{"formula": "HgV2O6", "sg": "C2/m", "xc": "r2SCAN+rVV10", "unit cell volume [Å³]": 216.5, "number of formula units Z": 2}
{"formula": "SrBeTiPb2", "sg": "P4/nmm", "xc": "PET-OMat-S (machine-learned potential)", "unit cell volume (Z = 2) [Å³]": 249.0, "volume per atom [Å³]": 24.90}
{"formula": "Sr2CdZnO2Te2", "sg": "P3m1", "xc": "HSEsol", "unit cell volume (8 atoms) [Å³]": 191.3}
{"formula": "HfZrCoP", "sg": "Pm", "xc": "MACE-MPA-0 (machine-learned potential)", "unit cell volume (8 atoms) [Å³]": 130.3}